compound; symmetry; theory; result
NiPt(CN)6; Fm-3m; r²SCAN; SOC-corrected cohesive energy 5.69 eV per atom
orthorhombic C5H3Br2N; Pnma; r²SCAN+rVV10; "E_above_hull 321 meV per atom; E_coh 4.78 eV per atom; density 2.57 g/cm^3"